When CuZrTiS4 (space group Imma, #74) is calculated with r2SCAN (remark: the magnetic order is undecided), the net magnetization is 0.10 μ_B/atom.